{"compound": "Ca(PF6)F", "space_group": "P-1", "system": "at 300 K", "method": "DFT (r2SCAN)", "Λ_median of heat-carrying phonons [nm]": 4.5, "median group velocity of heat-carrying phonons [km s⁻¹]": 2.6, "median τ of heat-carrying phonons [ps]": 2.0}
{"compound": "Cu3VSe4", "space_group": "P-43m", "system": "Mg on Cu's site, in the growth that favours it most", "method": "r²SCAN with HSE06 band edges", "defect formation energy E^f for a mid-gap Fermi level [eV]": 1.25}
{"compound": "Co2Ca2Si2C", "space_group": "C2/m, monoclinic", "method": "DFT (r2SCAN)", "magnetic moment [μ_B/atom]": 0.00}
{"compound": "Au3Sb2F18", "space_group": "P21/c", "method": "hybrid DFT (HSE06)", "computed monolayer bandgap E_g [eV]": 2.77}
{"compound": "Mg3Gd", "space_group": "Fm-3m, cubic", "method": "DFT (r2SCAN)", "slope of ln(magnetic moment) vs. ln(volume)": 0.11, "B [GPa]": 41.3}
{"compound": "Cu12Rh5Sr2", "space_group": "R-3m, rhombohedral", "method": "DFT (r2SCAN)", "magnetic moment [μ_B/atom]": 0.04}
{"compound": "NiV4B4(31-1) surface", "space_group": "C2/m, monoclinic", "system": "nonmagnetic calculation", "method": "DFT (r2SCAN)", "WF [eV]": 4.78}
{"compound": "PdTm5Ge2", "space_group": "Cmcm, orthorhombic", "method": "revTPSS", "calculated density [g/cm3]": 9.86, "D(E_F) [per eV per atom]": 0.53}